With PET-OMat-S (machine-learned potential), we obtain for Pu₂Pt₂Pb (P4/mbm) a conventional cell volume of 232.4 Å³ and a number of atoms in the cell of 10. With r2SCAN meta-GGA, we obtain for Cu5Sn (F-43m) a cell volume (Z = 4) of 320.9 Å³. Calculations on Ga₂In₂TeS₃Se₂ (P1) with DFT (PBEsol) yield a unit-cell volume (10 atoms) of 262.2 Å³. With r2SCANh, we obtain for chalcopyrite copper aluminium disulphide a unit cell volume of 294.4 Å³ and a number of atoms in the cell of 16. Calculations on Li₂MgCdSb₂ (I-42d) with rev-vdW-DF2 yield a unit-cell volume of 589.9 Å³ and a number of atoms in the cell of 24. Calculations on ordered SnS₁.₅Se₀.₅ (Imm2) with DFT (PBEsol) yield a volume of the unit cell (24 atoms) of 572.8 Å³. Calculations on RuPdNiSi₆ (P3m1) with r2SCAN+rVV10 yield a unit-cell volume of 130.7 Å³ and a number of formula units Z of 1. With PET-OMAD-S (machine-learned potential), we obtain for GaTaO4 (Cmmm) a unit cell volume (Z = 2) of 130.8 Å³. Calculations on LiAcMg₇Zn₁₅N₁₆ (P3m1) with r2SCANh yield a volume of the unit cell (Z = 1) of 453.6 Å³. With r2SCAN meta-GGA, we obtain for SrAg₂Ge₂ (I4/mmm) a unit-cell volume (Z = 2) of 215.0 Å³ and a volume per atom of 21.50 Å³. Calculations on CaMgHf₂O₆ (Imm2) with MS0 yield a cell volume of 242.7 Å³ and a number of formula units Z of 2. Calculations on K₂WBr₆ (Fm-3m) with DFT (PBE) yield a conventional cell volume of 1199 Å³ and a number of formula units Z of 4. Calculations on BaFe2O4 (I-4) with r2SCAN+U yield a unit-cell volume (14 atoms) of 241.9 Å³. With r2SCAN meta-GGA, we obtain for Nb (columbium) a volume of the unit cell of 35.92 Å³, a number of atoms in the cell of 2 and a volume per atom of 17.96 Å³. Calculations on AuF2 (Cmce) with DFT-LDA yield a cell volume V (Z = 4) of 167.5 Å³. Calculations on Ag2CuAl6 (Immm) with MACE-MPA-0 (machine-learned potential) yield a cell volume (18 atoms) of 325.5 Å³. Calculations on AuGaSSe (I2₁2₁2₁) with WC yield a cell volume V (Z = 4) of 366.3 Å³. Calculations on CaPdO₃ (C2/m) with vdW-DF yield a unit cell volume of 266.1 Å³, a number of formula units Z of 4 and a volume per atom of 13.30 Å³. Calculations on ordered PbSe₀.₅S₁.₅ (Pm) with PET-OMat-S (machine-learned potential) yield a unit cell volume (6 atoms) of 176.6 Å³. With DFT (PBE), we obtain for SrPt2As2 (P4/nmm) a cell volume V (Z = 2) of 205.0 Å³. With PET-OMat-S (machine-learned potential), we obtain for Sr₂Co₃Sb₄ (P-4m2) a unit cell volume of 210.1 Å³ and a number of formula units Z of 1. With DFT (PBE), we obtain for CsTiF3 (Pm-3m) a cell volume V of 83.29 Å³ and a number of atoms in the cell of 5. With r2SCAN meta-GGA, we obtain for RbMoF₆ (R-3) a cell volume (hexagonal axes, Z = 3) of 383.1 Å³. With DFT (PBEsol), we obtain for RaTiO3 (Pm-3m) a volume of the conventional unit cell of 65.16 Å³ and a number of atoms in the cell of 5.